Computed values

Task: estimate the DFT (LDA) result for HfNb4MoN6 [R3] (remark: doubtful: it includes the strain energy of another functional's geometry).
Answer: formation energy from the elements -1.7 eV/atom

Task: estimate the vdW-DF result for Cu4Zn2SnGeSe8 [Amm2] (remark: doubtful: it includes the strain energy of another functional's geometry).
Answer: formation energy from the elements -0.3 eV/atom

Q: What does DFT (r2SCAN) give for Pd14AuIn [Amm2]?
A: The formation energy from the elements is -0.1 eV/atom.

Q: What does DFT (r2SCAN) give for Mo3C2P [P-6m2]?
A: The formation energy from the elements is -0.2 eV/atom.

Task: estimate the MACE-MPA-0 (machine-learned potential) result for CsErTe2 [R-3m].
Answer: formation energy from the elements -1.4 eV/atom

Q: What does DFT-PBEsol give for Ag3UO4 [I4/mmm]?
A: The formation energy from the elements is -1.3 eV/atom.

Task: estimate the r2SCAN+rVV10 result for IrTeF7 [P2_1].
Answer: formation energy from the elements -1.9 eV/atom

Task: estimate the SevenNet-0 (machine-learned potential) result for Cs2K2ZnBiP [R3m].
Answer: formation energy from the elements -0.4 eV/atom

Q: What does DFT-PBEsol give for Pt3Ga2Te2 [R-3m]?
A: The formation energy from the elements is -0.4 eV/atom.

Task: estimate the DFT (r2SCAN) result for brownmillerite-type Sr2MnGaO5.
Answer: formation energy from the elements -2.6 eV/atom

Task: estimate the r2SCAN+rVV10 result for C4H4N2S2 [P2_1/c].
Answer: formation energy from the elements 0.0 eV/atom

Q: What does DFT (r2SCAN) give for YCoCuSi2 [I-4m2]?
A: The formation energy from the elements is -0.7 eV/atom.

Task: estimate the r2SCAN+rVV10 result for CuFeSe2 [P-42m].
Answer: formation energy from the elements -0.4 eV/atom

Q: What does DFT (r2SCAN) give for Ca2AgGa7 [P-4m2]?
A: The formation energy from the elements is -0.4 eV/atom.

Q: What does r2SCAN+rVV10 give for C13H13ClN2OS [P-1]?
A: The formation energy from the elements is -0.1 eV/atom.

Q: What does r2SCAN+rVV10 give for LaBiIn2Se4 [P2/m]?
A: The formation energy from the elements is -1.0 eV/atom.

Task: estimate the DFT (r2SCAN) result for ZrRuGa [P-62m].
Answer: formation energy from the elements -0.7 eV/atom

Q: What does DFT (r2SCAN) give for Nb2WMo [F-43m]?
A: The formation energy from the elements is -0.1 eV/atom.

Task: estimate the DFT (r2SCAN) result for W5MoNi2 [P-4m2].
Answer: formation energy from the elements 0.2 eV/atom

Task: estimate the DFT (LDA) result for SnC8Si3 [P3m1] (remark: doubtful: it includes the strain energy of another functional's geometry).
Answer: formation energy from the elements 0.6 eV/atom

Task: estimate the r2SCAN+rVV10 result for Ba2Rh3Bi5 [Ibam].
Answer: formation energy from the elements -0.5 eV/atom

Task: estimate the vdW-DF-cx result for ZrIr2Si [Cmcm] (remark: doubtful: it includes the strain energy of another functional's geometry).
Answer: formation energy from the elements -1.0 eV/atom

Q: What does DFT (r2SCAN) give for Ba2IrO4 [I4_1/acd]?
A: The formation energy from the elements is -2.1 eV/atom.